{"compound": "Cu2InAlS4", "space_group": "I-42m", "method": "r²SCAN", "conventional cell volume [Å³]": 315.0, "number of formula units Z": 2}
{"compound": "CaZn2Ga3", "space_group": "P6/mmm", "method": "TM", "conventional cell volume [Å³]": 108.3, "number of formula units Z": 1}
{"compound": "GaAl4N2P3", "space_group": "R3m", "method": "GGA-PBEsol", "conventional cell volume (hexagonal axes) [Å³]": 488.5, "number of formula units Z": 3}
{"compound": "MgSn2P2", "space_group": "Cmc21", "method": "optB88-vdW", "conventional cell volume (20 atoms) [Å³]": 514.3}
{"compound": "MnNi3", "space_group": "Pmmn", "method": "GGA-PBEsol", "conventional cell volume [Å³]": 86.16, "number of atoms in the cell": 8, "volume per atom [Å³]": 10.77}
{"compound": "MgBe3Se4", "space_group": "P-4m2", "method": "r²SCAN", "conventional cell volume [Å³]": 154.0, "number of atoms in the cell": 8, "volume per atom [Å³]": 19.25}
{"compound": "Au3Cu3Sn5Bi", "space_group": "P3m1", "method": "MACE-MPA-0 (machine-learned potential)", "conventional cell volume [Å³]": 264.5, "number of formula units Z": 1, "volume per atom [Å³]": 22.04}
{"compound": "Au6Mn5", "space_group": "Immm", "method": "GGA-PBEsol", "remark": "not the ground state", "conventional cell volume (22 atoms) [Å³]": 358.4, "volume per atom [Å³]": 16.29}
{"compound": "In2Al5Sb4As3", "space_group": "R3m", "method": "r²SCAN", "conventional cell volume (hexagonal axes) [Å³]": 1183, "number of atoms in the cell": 42}
{"compound": "CsB2NbO6", "space_group": "R-3m", "method": "N12", "conventional cell volume (hexagonal axes, 30 atoms) [Å³]": 428.5}
{"compound": "CeIn3", "space_group": "Pm-3m", "method": "revPBE", "conventional cell volume [Å³]": 107.8, "number of formula units Z": 1}
{"compound": "La2YSn", "space_group": "P4/mmm", "method": "HSE12+SOC", "conventional cell volume [Å³]": 124.0, "number of atoms in the cell": 4}